Simulation summary

Na$_5$ReO$_6$ (C2/m), mobile holes (h⁺) by HSE06 with spin–orbit coupling (remark: The holes are so heavy that they may hop rather than move in bands, which the calculation assumes) -> thermopower S with 1e+18 carriers/cm³ at room temperature 873 uV/K, thermopower S with 1e+19 carriers/cm³ at room temperature 675 uV/K, thermopower S with 1e+20 carriers/cm³ at room temperature 477 uV/K, thermopower S with 1e+21 carriers/cm³ at room temperature 279 uV/K
SrSbSe$_2$F (P4/nmm), mobile holes (h⁺) by HSE06 with spin–orbit coupling -> thermopower S with 1e+19 carriers/cm³ at room temperature 127 uV/K, thermopower S with 1e+20 carriers/cm³ at room temperature 36 uV/K
ZnTiTeO$_6$ (P$\bar{3}$1c), electrons in the conduction band by r2SCAN with spin–orbit coupling -> thermopower S with 1e+18 carriers/cm³ at room temperature -540 uV/K, thermopower S with 1e+19 carriers/cm³ at room temperature -344 uV/K, thermopower S with 1e+20 carriers/cm³ at room temperature -169 uV/K, thermopower S with 1e+21 carriers/cm³ at room temperature -48 uV/K
InGa2N3 (Cmc21), holes by r2SCAN with spin–orbit coupling -> thermopower S with 1e+18 carriers/cm³ at room temperature 615 uV/K, thermopower S with 1e+19 carriers/cm³ at room temperature 418 uV/K, thermopower S with 1e+20 carriers/cm³ at room temperature 229 uV/K, thermopower S with 1e+21 carriers/cm³ at room temperature 80 uV/K
marcasite-type RuSb2 (Pnnm), holes by r2SCAN with spin–orbit coupling (remark: The undoped crystal's own electrons and holes change the coefficient by 10 μV/K or more up to 10¹⁸ per cm³ at 300 K, up to 10²⁰ at 600 K and up to 10²⁰ at 900 K, and the second set's often at heavier doping and lower temperature too. Those values hang on the gap, and on giving electrons and holes the same relaxation time. HSE06 gives these bands a gap of 0.52 eV) -> thermopower S with 1e+18 carriers/cm³ at room temperature 261 uV/K, thermopower S with 1e+19 carriers/cm³ at room temperature 271 uV/K, thermopower S with 1e+20 carriers/cm³ at room temperature 137 uV/K, thermopower S with 1e+21 carriers/cm³ at room temperature 71 uV/K
(NH4)2SrFe(CN)6 (P21/c), electron carriers by HSE06 with spin–orbit coupling (remark: The electrons are so heavy that they may hop rather than move in bands, which the calculation assumes) -> thermopower S with 1e+18 carriers/cm³ at room temperature -699 uV/K, thermopower S with 1e+19 carriers/cm³ at room temperature -501 uV/K, thermopower S with 1e+20 carriers/cm³ at room temperature -304 uV/K, thermopower S with 1e+21 carriers/cm³ at room temperature -111 uV/K
SrCuScSe2S (Cmcm), holes by r2SCAN with spin–orbit coupling (remark: The undoped crystal's own electrons and holes change the coefficient by 10 μV/K or more up to 10¹⁸ per cm³ at 900 K, and the second set's often at heavier doping and lower temperature too. Those values hang on the gap, and on giving electrons and holes the same relaxation time. r2SCAN usually makes a gap too narrow. HSE06 gives these bands a gap of 1.57 eV) -> thermopower S with 1e+18 carriers/cm³ at room temperature 444 uV/K, thermopower S with 1e+19 carriers/cm³ at room temperature 253 uV/K, thermopower S with 1e+20 carriers/cm³ at room temperature 104 uV/K, thermopower S with 1e+21 carriers/cm³ at room temperature 51 uV/K
CsLiN$_2$H$_4$S$_2$O$_6$ (P$\bar{1}$), electrons in the conduction band by HSE06 with spin–orbit coupling -> thermopower S with 1e+18 carriers/cm³ at room temperature -410 uV/K, thermopower S with 1e+19 carriers/cm³ at room temperature -219 uV/K, thermopower S with 1e+20 carriers/cm³ at room temperature -71 uV/K